Compound, Symmetry, Case, Theory, Remark, Result
4H-silicon carbide, -, nearest-neighbor Al_{Si}–Be_{Si} pair, HSE06, shallow levels aren't counted, highest stable q 0 e; lowest stable net charge -3 e
wurtzite gallium(III) nitride, -, As_{N} defect, HSE06, shallow levels aren't counted, highest stable q 1 e; lowest stable net charge 0 e
baddeleyite-type hafnium dioxide, -, nearest-neighbor N_{O}–Ti_{Hf} pair, HSE06, the host may rearrange around N_O–Ti_Hf(+5); shallow levels aren't counted, highest stable q 5 e
zinc-blende SiGe, -, "nearest-neighbor P_{Si}–Sb_{Si} pair, long-range-ordered alloy", HSE06, shallow levels aren't counted, highest stable q 2 e; lowest stable net charge 1 e
theta-Al2O3, C2/m, Hf on Al's site next to a vacancy of Al, HSE06, shallow levels aren't counted, highest stable q 1 e; lowest stable net charge -2 e
beta-gallia, -, nearest-neighbor F_{O}–V_{Ga} pair, HSE06, shallow levels aren't counted, highest stable q 1 e; lowest stable net charge -2 e
alpha-quartz silicon dioxide, P3₂21, nearest-neighbor V_{Si}–Hᵢ pair, HSE06, shallow levels aren't counted, highest stable q 1 e
InGaZnO4, P2/m, "F on O's site next to N on O's site, an ordered alloy", HSE06, F_O–N_O(+4) may not be converged; shallow levels aren't counted, highest stable q 4 e
wurtzite aluminum nitride, -, nearest-neighbor Li_{Al}–Y_{Al} pair, HSE06, the host may rearrange around Li_Al–Y_Al(+2); shallow levels aren't counted, highest stable q 2 e
bixbyite indium sesquioxide, -, Zn_{In} defect, HSE06, the host may rearrange around Zn_In(+1); shallow levels aren't counted, highest stable q 1 e
C, Fd-3m, Al on C's site next to Sn on C's site, HSE06, shallow levels aren't counted, highest stable q 1 e; lowest stable net charge -1 e
c-silicon, -, nearest-neighbor Bi_{Si}–P_{Si} pair, HSE06, shallow levels aren't counted, highest stable q 2 e; lowest stable net charge 0 e